According to DFT-PBEsol, In6P2As3Sb (P3m1, No. 156) has a unit-cell volume (12 atoms) of 271.9 Å³ and a volume per atom of 22.66 Å³.
At the DFT-PBEsol level, Ca2AsI (R-3m, No. 166) shows a unit-cell volume (hexagonal axes, 12 atoms) of 357.5 Å³.
At the DFT (LDA) level, millerite (NiS) (R3m) shows a unit-cell volume (hexagonal axes) of 230.9 Å³ and a number of atoms in the cell of 18.
According to DFT-r2SCAN, calcium disulfide (Immm, No. 71) has a unit-cell volume (Z = 2) of 141.2 Å³.
At the DFT-r2SCAN level, LaSbOSe2 (P2/c, No. 13) shows a unit-cell volume of 508.4 Å³ and a number of atoms in the cell of 20.
According to r2SCAN+rVV10, LuAgTe2 (P2/m) has a unit-cell volume of 242.2 Å³, a number of formula units Z of 2 and a volume per atom of 30.27 Å³.
According to DFT-HSE06, fergusonite LuNbO4 (C2/c) has a unit-cell volume of 285.1 Å³, a number of atoms in the cell of 24 and a volume per atom of 11.88 Å³.
At the DFT-r2SCAN level, TaGa (Cmmm, No. 65) shows a unit-cell volume of 65.40 Å³ and a number of atoms in the cell of 4.